According to SevenNet-0+D3(BJ) (machine-learned potential), MgSnO2 (P4mm) has a volume of the conventional unit cell of 64.25 Å³, a number of formula units Z of 1 and a volume per atom of 16.06 Å³.

At the PBEsol level, Rh2Ni3Al10 (#123) shows a cell volume V (15 atoms) of 233.9 Å³ and a volume per atom of 15.59 Å³.